Within r2SCAN+U shifted to the HSE06 gap, Mo<sub>3</sub>TlFr<sub>2</sub>F<sub>12</sub> in R-3m, rhombohedral is found to have a lowest photon energy with direct absorption coefficient α<sub>dir</sub> ≥ 1 μm⁻¹ of 4.36 eV, a computed absorption edge offset above E<sub>g</sub> of 1.03 eV, a lowest photon energy with direct absorption coefficient α<sub>dir</sub> ≥ 10 μm⁻¹ of 5.62 eV, an α<sub>dir</sub>(589 nm) of 0.00 per μm and a limiting efficiency of a 0.5-micrometre-thick solar cell based on the direct absorption spectrum of 0.1 %. AmLaLiSbO<sub>6</sub> in P-1, triclinic was studied in r2SCAN shifted to the HSE06 gap, where its lowest photon energy with direct absorption coefficient α<sub>dir</sub> ≥ 1 μm⁻¹ equals 3.20 eV, its computed absorption edge offset above E<sub>g</sub> equals 0.03 eV, its lowest photon energy with direct absorption coefficient α<sub>dir</sub> ≥ 10 μm⁻¹ equals 3.57 eV, its α<sub>dir</sub>(589 nm) equals 0.00 per μm and its limiting efficiency of a 0.5-micrometre-thick solar cell based on the direct absorption spectrum equals 2.6 %. Within r2SCAN+U+rVV10 shifted to the HSE06 gap, Co<sub>2</sub>NaK<sub>3</sub>Cl<sub>8</sub> in P-3m1, trigonal is found to have a lowest photon energy with direct absorption coefficient α<sub>dir</sub> ≥ 1 μm⁻¹ of 4.61 eV, a computed absorption edge offset above E<sub>g</sub> of 0.06 eV, a lowest photon energy with direct absorption coefficient α<sub>dir</sub> ≥ 10 μm⁻¹ of 4.97 eV, an α<sub>dir</sub>(589 nm) of 0.00 per μm and a limiting efficiency of a 0.5-micrometre-thick solar cell based on the direct absorption spectrum of 0.0 %. Within r2SCAN+U shifted to the HSE06 gap, Rb2NaUF8 in I-4m2 is found to have a lowest photon energy with direct absorption coefficient α<sub>dir</sub> ≥ 1 μm⁻¹ of 5.54 eV, a computed absorption edge offset above E<sub>g</sub> of 2.14 eV, a lowest photon energy with direct absorption coefficient α<sub>dir</sub> ≥ 10 μm⁻¹ of 5.75 eV, an α<sub>dir</sub>(589 nm) of 0.00 per μm and a limiting efficiency of a 0.5-micrometre-thick solar cell based on the direct absorption spectrum of 0.0 %. Within r2SCAN shifted to the HSE06 gap, BaLa2F8 in C2/m is found to have a lowest photon energy with direct absorption coefficient α<sub>dir</sub> ≥ 1 μm⁻¹ of 9.16 eV, a computed absorption edge offset above E<sub>g</sub> of 0.06 eV, a lowest photon energy with direct absorption coefficient α<sub>dir</sub> ≥ 10 μm⁻¹ of 9.41 eV, an α<sub>dir</sub>(589 nm) of 0.00 per μm and a limiting efficiency of a 0.5-micrometre-thick solar cell based on the direct absorption spectrum of 0.0 %. UCaNaBr<sub>6</sub> in P-31c, trigonal was studied in r2SCAN+U shifted to the HSE06 gap, where its lowest photon energy with direct absorption coefficient α<sub>dir</sub> ≥ 1 μm⁻¹ equals 3.11 eV, its computed absorption edge offset above E<sub>g</sub> equals 0.01 eV, its lowest photon energy with direct absorption coefficient α<sub>dir</sub> ≥ 10 μm⁻¹ equals 3.50 eV, its α<sub>dir</sub>(589 nm) equals 0.00 per μm and its limiting efficiency of a 0.5-micrometre-thick solar cell based on the direct absorption spectrum equals 3.1 %. C<sub>6</sub>H<sub>12</sub>CaN<sub>4</sub>O<sub>9</sub>S<sub>2</sub> in P-1, triclinic was studied in r2SCAN+rVV10 shifted to the HSE06 gap, where its lowest photon energy with direct absorption coefficient α<sub>dir</sub> ≥ 1 μm⁻¹ equals 5.94 eV, its computed absorption edge offset above E<sub>g</sub> equals 0.00 eV, its lowest photon energy with direct absorption coefficient α<sub>dir</sub> ≥ 10 μm⁻¹ equals 6.18 eV, its α<sub>dir</sub>(589 nm) equals 0.00 per μm and its limiting efficiency of a 0.5-micrometre-thick solar cell based on the direct absorption spectrum equals 0.0 %.